Computed values

Formula; Space group; Functional; Result
BaPbSO6; No. 149; r²SCAN; "lowest Γ-point phonon frequency excluding acoustic modes (imaginary reported as negative) 69.05 1/cm; ⟨ε∞⟩ 3.926; isotropically averaged refractive index n(λ → ∞) 1.982; optical anisotropy Δn (ne − no) -0.328"
orthorhombic PtSi; -; SevenNet-l3i5 (machine-learned potential); lowest Γ-point phonon frequency excluding acoustic modes (imaginary reported as negative) -42.77 1/cm